First-principles data

Ti4RuIr3 [Fmmm]
functional: DFT (r2SCAN)
modulus of rigidity: 89.6 GPa
Young's modulus E: 239 GPa
negative ratio of transverse to axial strain: 0.33
theoretical density: 12.2 g/cm^3
bulk modulus B: 238 GPa
universal anisotropic index: 0.22